DFT results

orthorhombic Ta$_{3}$Rb$_{2}$S$_{6}$ (No. 36) | DFT-r2SCAN | states at the Fermi level per eV per atom of its element (Ta 5d): 0.82 | states at the Fermi level per eV per atom of its element (S 3p): 0.078
orthorhombic Zn$_{10}$ZrMg (No. 47) | DFT-r2SCAN | states at the Fermi level per eV per atom of its element (Zr 4d): 1.16 | states at the Fermi level per eV per atom of its element (Zn 3d): 0.007
tetragonal CuNi$_{4}$Y$_{2}$Sb$_{3}$ (No. 115) | DFT-r2SCAN | states at the Fermi level per eV per atom of its element (Y 4d): 0.69 | states at the Fermi level per eV per atom of its element (Ni 3d): 0.53 | states at the Fermi level per eV per atom of its element (Cu 3d): 0.13 | states at the Fermi level per eV per atom of its element (Sb 5s): 0.018 | states at the Fermi level per eV per atom of its element (Sb 5p): 0.27
orthorhombic IrCo$_{2}$Zr$_{3}$ (No. 65) | DFT-r2SCAN | states at the Fermi level per eV per atom of its element (Zr 4d): 0.74 | states at the Fermi level per eV per atom of its element (Co 3d): 0.22 | states at the Fermi level per eV per atom of its element (Ir 5d): 0.36
tetragonal VScGe (No. 129) | DFT-r2SCAN | states at the Fermi level per eV per atom of its element (Sc 3d): 0.55 | states at the Fermi level per eV per atom of its element (V 3d): 0.73 | states at the Fermi level per eV per atom of its element (Ge 4s): 0.004 | states at the Fermi level per eV per atom of its element (Ge 4p): 0.069
La3NiSn3Ge2 (P-62m) | DFT-r2SCAN | states at the Fermi level per eV per atom of its element (Ge 4p): 0.35
monoclinic CuCa (No. 11) | DFT-r2SCAN | states at the Fermi level per eV per atom of its element (Ca 3d): 0.44 | states at the Fermi level per eV per atom of its element (Cu 3d): 0.054
monoclinic Cu$_{2}$Pd$_{2}$Sc (No. 12) | DFT-r2SCAN | states at the Fermi level per eV per atom of its element (Sc 3d): 0.76 | states at the Fermi level per eV per atom of its element (Pd 4d): 0.22 | states at the Fermi level per eV per atom of its element (Cu 3d): 0.099
orthorhombic dithorium trisulfide (Th$_{2}$S$_{3}$) (No. 62) | DFT-r2SCAN | states at the Fermi level per eV per atom of its element (Th 6d): 0.56 | states at the Fermi level per eV per atom of its element (Th 5f): 0.36 | states at the Fermi level per eV per atom of its element (S 3p): 0.043
orthorhombic Bi$_{2}$Co$_{2}$Hf$_{7}$ (No. 44) | DFT-r2SCAN | states at the Fermi level per eV per atom of its element (Hf 5d): 0.82 | states at the Fermi level per eV per atom of its element (Co 3d): 0.58 | states at the Fermi level per eV per atom of its element (Bi 6s): 0.015 | states at the Fermi level per eV per atom of its element (Bi 6p): 0.29
YNi2Ga3 (Cmcm) | DFT-r2SCAN | states at the Fermi level per eV per atom of its element (Y 4d): 0.68 | states at the Fermi level per eV per atom of its element (Ni 3d): 0.57 | states at the Fermi level per eV per atom of its element (Ga 4s): 0.020 | states at the Fermi level per eV per atom of its element (Ga 4p): 0.24
tetragonal SnNi$_{6}$Zr (No. 123) | DFT-r2SCAN | states at the Fermi level per eV per atom of its element (Zr 4d): 0.13 | states at the Fermi level per eV per atom of its element (Ni 3d): 0.21 | states at the Fermi level per eV per atom of its element (Sn 5s): 0.019 | states at the Fermi level per eV per atom of its element (Sn 5p): 0.24
orthorhombic InCoMg$_{2}$ (No. 63) | DFT-r2SCAN | states at the Fermi level per eV per atom of its element (Co 3d): 0.76 | states at the Fermi level per eV per atom of its element (In 5s): 0.029 | states at the Fermi level per eV per atom of its element (In 5p): 0.44
monoclinic SnLa$_{3}$O (No. 12) | r²SCAN+rVV10 | states at the Fermi level per eV per atom of its element (La 5d): 0.80 | states at the Fermi level per eV per atom of its element (La 4f): 0.072 | states at the Fermi level per eV per atom of its element (Sn 5s): 0.010 | states at the Fermi level per eV per atom of its element (Sn 5p): 0.17 | states at the Fermi level per eV per atom of its element (O 2p): 0.037
monoclinic PtLaO$_{3}$ (No. 11) | DFT-r2SCAN | states at the Fermi level per eV per atom of its element (La 5d): 0.035 | states at the Fermi level per eV per atom of its element (La 4f): 0.021 | states at the Fermi level per eV per atom of its element (Pt 5d): 0.53 | states at the Fermi level per eV per atom of its element (O 2p): 0.19
rhombohedral Cu$_{4}$KSb$_{2}$ (No. 166) | DFT-r2SCAN | states at the Fermi level per eV per atom of its element (Cu 3d): 0.12 | states at the Fermi level per eV per atom of its element (Sb 5s): 0.017 | states at the Fermi level per eV per atom of its element (Sb 5p): 0.50
cubic OsCaRa$_{2}$O$_{6}$ (No. 225) | DFT-r2SCAN | states at the Fermi level per eV per atom of its element (Ra 6d): 0.10 | states at the Fermi level per eV per atom of its element (Ca 3d): 0.080 | states at the Fermi level per eV per atom of its element (Os 5d): 2.44 | states at the Fermi level per eV per atom of its element (O 2p): 0.41
tetragonal SnRhRuNb (No. 119) | DFT-r2SCAN | states at the Fermi level per eV per atom of its element (Nb 4d): 0.62 | states at the Fermi level per eV per atom of its element (Ru 4d): 0.32 | states at the Fermi level per eV per atom of its element (Rh 4d): 0.33 | states at the Fermi level per eV per atom of its element (Sn 5s): 0.006 | states at the Fermi level per eV per atom of its element (Sn 5p): 0.11
monoclinic Co$_{2}$Zr$_{6}$N (No. 14) | DFT-r2SCAN | states at the Fermi level per eV per atom of its element (Zr 4d): 0.73 | states at the Fermi level per eV per atom of its element (Co 3d): 0.60 | states at the Fermi level per eV per atom of its element (N 2p): 0.053
monoclinic AuAgTe$_{2}$ (No. 12) | r²SCAN+rVV10 | states at the Fermi level per eV per atom of its element (Ag 4d): 0.089 | states at the Fermi level per eV per atom of its element (Au 5d): 0.18 | states at the Fermi level per eV per atom of its element (Te 5s): 0.014 | states at the Fermi level per eV per atom of its element (Te 5p): 0.51
cubic palladium ditelluride (PdTe$_{2}$) (No. 205) | DFT-r2SCAN | states at the Fermi level per eV per atom of its element (Pd 4d): 0.32 | states at the Fermi level per eV per atom of its element (Te 5s): 0.026 | states at the Fermi level per eV per atom of its element (Te 5p): 0.42
tetragonal ZnAu$_{5}$Cu$_{2}$ (No. 139) | DFT-r2SCAN | states at the Fermi level per eV per atom of its element (Cu 3d): 0.092 | states at the Fermi level per eV per atom of its element (Au 5d): 0.096 | states at the Fermi level per eV per atom of its element (Zn 3d): 0.004
orthorhombic RuFeSi$_{2}$ (No. 51) | DFT-r2SCAN | states at the Fermi level per eV per atom of its element (Fe 3d): 0.22 | states at the Fermi level per eV per atom of its element (Ru 4d): 0.069 | states at the Fermi level per eV per atom of its element (Si 3p): 0.030
rhombohedral elemental phosphorus | r²SCAN+rVV10 | states at the Fermi level per eV per atom of its element (P 3p): 0.095
trigonal Hf$_{3}$Sc$_{2}$N$_{4}$ (No. 164) | DFT-r2SCAN | states at the Fermi level per eV per atom of its element (Sc 3d): 0.22 | states at the Fermi level per eV per atom of its element (Hf 5d): 0.64 | states at the Fermi level per eV per atom of its element (N 2p): 0.095
Y3Ru2Ga (P4/mmm) | DFT-r2SCAN | states at the Fermi level per eV per atom of its element (Y 4d): 0.45 | states at the Fermi level per eV per atom of its element (Ru 4d): 0.41 | states at the Fermi level per eV per atom of its element (Ga 4s): 0.018 | states at the Fermi level per eV per atom of its element (Ga 4p): 0.45
tetragonal AlIrRhHf (No. 119) | DFT-r2SCAN | states at the Fermi level per eV per atom of its element (Hf 5d): 0.20 | states at the Fermi level per eV per atom of its element (Rh 4d): 0.23 | states at the Fermi level per eV per atom of its element (Ir 5d): 0.17 | states at the Fermi level per eV per atom of its element (Al 3p): 0.14
tetragonal Zr$_{3}$MgN$_{4}$ (No. 139) | DFT-r2SCAN | states at the Fermi level per eV per atom of its element (Zr 4d): 0.45 | states at the Fermi level per eV per atom of its element (N 2p): 0.091
hexagonal Al$_{3}$CoZr$_{3}$Si$_{2}$ (No. 189) | DFT-r2SCAN | states at the Fermi level per eV per atom of its element (Zr 4d): 0.84 | states at the Fermi level per eV per atom of its element (Co 3d): 0.52 | states at the Fermi level per eV per atom of its element (Al 3p): 0.13 | states at the Fermi level per eV per atom of its element (Si 3p): 0.064
tetragonal Ga$_{2}$AgIr$_{2}$ (No. 127) | DFT-r2SCAN | states at the Fermi level per eV per atom of its element (Ir 5d): 0.49 | states at the Fermi level per eV per atom of its element (Ag 4d): 0.090 | states at the Fermi level per eV per atom of its element (Ga 4s): 0.036 | states at the Fermi level per eV per atom of its element (Ga 4p): 0.30
Mg2Ir2Zn3 (C2/m) | DFT-r2SCAN | states at the Fermi level per eV per atom of its element (Ir 5d): 0.25 | states at the Fermi level per eV per atom of its element (Zn 3d): 0.008
TiNi6Al3 (P21/m) | DFT-r2SCAN | states at the Fermi level per eV per atom of its element (Ti 3d): 0.87 | states at the Fermi level per eV per atom of its element (Ni 3d): 0.58 | states at the Fermi level per eV per atom of its element (Al 3p): 0.28